* Al6MnSn2 (space group P-62m): WC cell volume 163.9 Å³, number of formula units Z 1, volume per atom 18.21 Å³
* Ag2MgSiTe4 (space group I-4): r2SCAN+rVV10 unit cell volume (16 atoms) 491.8 Å³
* AgGaMg (space group P-62m): DFT-r2SCAN unit cell volume 159.1 Å³, number of formula units Z 3
* CsLi2RbS4Zn2 (space group C2): DFT-HSE06 cell volume 463.1 Å³, number of atoms in the cell 20, volume per atom 23.15 Å³
* MgMnSn (space group Pnma): DFT-r2SCAN volume of the conventional unit cell 255.7 Å³, number of formula units Z 4, volume per atom 21.31 Å³
* CoInNi (space group P63/mmc): RPBE (remark: doubtful) conventional cell volume 89.85 Å³, number of formula units Z 2
* AuPSr2 (space group Cmcm): PET-MAD-S 1.6 (machine-learned potential) unit-cell volume 496.4 Å³, number of atoms in the cell 16
* Br5CuRb2 (space group P4/mmm): r2SCAN+rVV10 cell volume 258.7 Å³, number of atoms in the cell 8
* RuTeS (space group Pmn21): r2SCAN+rVV10 volume of the conventional unit cell (Z = 2) 114.2 Å³
* cesium silver antimony iodide (space group R-3): r2SCAN+rVV10 volume of the unit cell (hexagonal axes) 1262 Å³, number of atoms in the cell 30, volume per atom 42.05 Å³
* HgS4Zn3 (space group P3m1): DFT-PBEsol unit cell volume 164.9 Å³, number of formula units Z 1
* zinc-blende silver bromide: DFT-r2SCAN cell volume V (8 atoms) 243.1 Å³
* AgMg2Pt (space group Cmmm): r2SCAN+SOC cell volume 132.0 Å³, number of atoms in the cell 8, volume per atom 16.50 Å³
* Ba2InO6Sb (space group P4/mmm): DFT-PBEsol unit cell volume (Z = 1) 143.3 Å³
* Ca2MgO3 (space group P-3m1): MACE-MPA-0 (machine-learned potential) volume of the unit cell 75.44 Å³, number of formula units Z 1
* ScPO4 (space group Cmmm): DFT-PBEsol conventional cell volume 114.4 Å³, number of formula units Z 2
* Cs2RbIrCl6 (space group Fm-3m): vdW-DF3-opt2 volume of the conventional unit cell (Z = 4) 1232 Å³
* tantalum disilicide (space group C2/m): DFT-r2SCAN cell volume V 195.6 Å³, number of formula units Z 4
* PtFeCo6 (space group Cmmm): DFT-r2SCAN conventional cell volume (16 atoms) 186.7 Å³, volume per atom 11.67 Å³
* AuInNiPd (space group Pmmm): rev-vdW-DF2 cell volume 62.80 Å³, number of atoms in the cell 4
* AlAs2B3N6 (space group P3m1): GFN1-xTB (tight binding) cell volume V 128.7 Å³, number of atoms in the cell 12
* RuAl2 (space group Cmcm): DFT-r2SCAN conventional cell volume (12 atoms) 164.8 Å³
* TiTeS (space group P21/m): r2SCAN+D4 unit cell volume (Z = 2) 148.0 Å³
* In3AsP2 (space group P4mm): PET-OMat-S (machine-learned potential) cell volume 138.0 Å³, number of formula units Z 1, volume per atom 23.00 Å³
* rhombohedral K2Sn2O3 (space group R-3m): DFT (LDA) unit-cell volume (hexagonal axes, 21 atoms) 419.3 Å³
* Nb2Se6Sn (space group P-3m1): HSE06+D3(BJ) volume of the unit cell 193.6 Å³, number of atoms in the cell 9
* FeRh4 (space group I4/m): r2SCAN+rVV10 (remark: not the ground state) unit-cell volume 134.1 Å³, number of atoms in the cell 10, volume per atom 13.41 Å³
* NiPdSi2 (space group P4mm): MACE-MPA-0 (machine-learned potential) volume of the unit cell 51.50 Å³, number of atoms in the cell 4
* B2Co5Ir2W (space group C2/m): DFT-r2SCAN unit-cell volume (Z = 2) 217.2 Å³
* Ti3Zn2 (space group I4/mmm): DFT-r2SCAN unit-cell volume (10 atoms) 158.0 Å³
* ScInGa2O6 (space group R3): DFT (LDA) volume of the unit cell (hexagonal axes, Z = 3) 316.2 Å³, volume per atom 10.54 Å³
* AgCl4CsMn (space group P21/m): r2SCAN+U+rVV10 unit cell volume (Z = 2) 392.1 Å³